First-principles data

MoCoZn2 (space group P4mm, #99) by r²SCAN => total magnetic moment per formula unit 0.00 μB